Computed values

With PBEsol, we obtain for SnGe₂SiS₈ in P4̄ (remark: doubtful) a harmonic average of the effective mass of holes over crystal directions of 0.621 m₀.
With MS0, we obtain for C₉H₉ClO₃ in P2₁ (pressurized to 1.5 GPa) a harmonic average of the effective mass of holes over crystal directions of 2.110 m₀.
With rVV10, we obtain for C₁₀H₈N₂O₂S in P1̄ (remark: doubtful) a harmonic average of the effective mass of holes over crystal directions of 3.426 m₀.
Calculations on CsNaZnS₂ in C2/c with optPBE-vdW yield a harmonic average of the effective mass of holes over crystal directions of 0.852 m₀.
Calculations on Zr2SSeTe2 in R3m with r2SCAN+rVV10 yield a harmonic average of the effective mass of holes over crystal directions of 0.516 m₀.
Calculations on LiThNTe in R3̄m with WC yield a harmonic average of the effective mass of holes over crystal directions of 0.607 m₀.
With r2SCAN, we obtain for ZnHg₂SeTe₂ in C2 (remark: doubtful) a harmonic average of the effective mass of holes over crystal directions of 0.546 m₀.
Calculations on Cd₃MgSe₃Te in P3m1 with LDA yield a harmonic average of the effective mass of holes over crystal directions of 0.277 m₀.
With mBEEF, we obtain for KAsSe₃ in Immm (remark: doubtful) a harmonic average of the effective mass of holes over crystal directions of 0.792 m₀.
Calculations on Rb₃KCu₂As₂ in Pm (constrained to the Rb₃KCu₂P₂ lattice) with HSE06 (remark: doubtful) yield a harmonic average of the effective mass of holes over crystal directions of 1.931 m₀.
With BLYP, we obtain for CdZn₃O₄ in P4̄m2 a harmonic average of the effective mass of holes over crystal directions of 0.276 m₀, an arithmetic mean of the Voigt and Reuss shear moduli of 29.55 GPa, a Hill Young's modulus E_H of 81.73 GPa, a stiffness matrix element C11 of 186.9 GPa and a stiffness matrix element C12 of 64.36 GPa.
With GLLB-SC, we obtain for C₁₈H₂₄N₂O₄ in P1̄ (pressurized to 2 GPa) (remark: doubtful) a harmonic average of the effective mass of holes over crystal directions of 1.690 m₀.
Calculations on spinel cadmium aluminum oxide in Fd3̄m (pressurized to 4 GPa) with GLLB-SC (remark: doubtful) yield a harmonic average of the effective mass of holes over crystal directions of 0.974 m₀.
With r2SCAN, we obtain for YScInN₃ in Imm2 (remark: doubtful) a harmonic average of the effective mass of holes over crystal directions of 0.625 m₀.
With rVV10, we obtain for C₇H₅Bi in Pc a harmonic average of the effective mass of holes over crystal directions of 0.541 m₀.
Calculations on YScTa2Ir4Sb3P in Pm with r2SCAN yield a harmonic average of the effective mass of holes over crystal directions of 0.856 m₀ and a ΔH_mix relative to YScTa₂Ir₄Sb₄ (Pm) and YScTa₂Ir₄P₄ (Pm) of 29.80 meV/atom.
Calculations on BaLuTe₂Br in P4/mmm with r2SCAN yield a harmonic average of the effective mass of holes over crystal directions of 0.383 m₀, an arithmetic mean of the Voigt and Reuss shear moduli of 21.71 GPa, a Hill Young's modulus E_H of 55.30 GPa, a stiffness matrix element C11 of 84.27 GPa and a stiffness matrix element C12 of 22.91 GPa.
With HISS, we obtain for a sheet of CuSO4 in P21/m (1 layer) (remark: not the ground state; doubtful) a harmonic average of the effective mass of holes over crystal directions of 2.285 m₀.
Calculations on C₃I₃As₃ in R3̄c (pressurized to 3 GPa) with r2SCAN+D3(BJ) yield a harmonic average of the effective mass of holes over crystal directions of 1.033 m₀.
With EV93, we obtain for BaMgO2 in Pnma a harmonic average of the effective mass of holes over crystal directions of 1.488 m₀.
With r2SCAN, we obtain for BaSrMgAs₂ in Cmc2₁ a harmonic average of the effective mass of holes over crystal directions of 0.492 m₀.
With rVV10, we obtain for BSeS in P1̄ a harmonic average of the effective mass of holes over crystal directions of 0.732 m₀.
With r2SCAN, we obtain for Na₂Al₂PoTe₃ in Fmm2 (remark: doubtful) a harmonic average of the effective mass of holes over crystal directions of 0.490 m₀.
Calculations on LiBiTi2O6 in P4mm with LDA+U (remark: doubtful: it relaxed to a cell whose proportions differ from the given one's by over 8%) yield a harmonic average of the effective mass of holes over crystal directions of 0.497 m₀, a stiffness matrix element C11 of 267.3 GPa, a stiffness matrix element C12 of 58.03 GPa, a stiffness matrix element C13 of 84.99 GPa and a stiffness matrix element C33 of 64.68 GPa.